Simulation summary

With r2SCAN+rVV10, we obtain for monoclinic Tl3Bi2InSe6 (space group C2/m, #12) a formation energy from the elements of -0.55 eV per atom.
With r2SCAN, we obtain for tetragonal La2Au3InGa4 (space group P-4m2, #115) an unscreened Drude plasma frequency ħω_p of 4.75 eV, a minimum unscreened ħω_p over polarizations of 3.42 eV, an energy of the lowest plasmon mode of 12.92 eV, a solar energy absorption of an opaque layer of 41 %, a daylight transmission at 10 nm thickness of 25 % and a spectral width of the indefinite-permittivity range of 0.00 eV.
Calculations on HoIr (space group Pm-3m) with LAK (remark: in its own antiferromagnetic order; 4f moments left out) yield a magnetization M of 0.00 μB per atom.
With r2SCAN, we obtain for NZP-type RbTi2(PO4)3 (T = 600 K) a median mean free path Λ of thermal energy carriers of 0.94 nm, a median phonon group velocity (heat-carrying modes) of 2.3 km s⁻¹ and a median τ of heat-carrying phonons of 0.43 ps.
Calculations on free holes in triclinic BaGa2(P2O7)2 (space group P-1, #2) with HSE06 with spin–orbit coupling yield a thermoelectric power (TEP) at 600 K with doping of 1e+18 per cubic centimetre of 772 uV/K, a thermoelectric power (TEP) at 600 K with doping of 1e+19 per cubic centimetre of 574 uV/K, a thermoelectric power (TEP) at 600 K with doping of 1e+20 per cubic centimetre of 375 uV/K and a thermoelectric power (TEP) at 600 K with doping of 1e+21 per cubic centimetre of 178 uV/K.
Calculations on S vacancy in defect chalcopyrite ZnGa2S4 (space group I-4) with HSE06 (remark: further charges may be stable) yield an ε(2+/0) − Ev of 1.32 eV, an Ec − ε(2+/0) of 2.23 eV, an ε(0/2-) − Ev of 2.95 eV and an Ec − ε(0/2-) of 0.60 eV.
Calculations on the (100) surface of Zr2N2O (space group I4/mmm) (10.0 Å film) with HISS yield a calculated E_gap of 3.75 eV.
Calculations on BeCdGe2As4 (space group I-4) with r2SCAN yield a rate of change of the band gap with pressure of 21.8 meV/GPa, a calculated volumetric deformation potential of the energy gap of -1.48 eV, a calculated direct-gap volume deformation potential aV of -4.44 eV and an inverse volume compressibility of 68.1 GPa.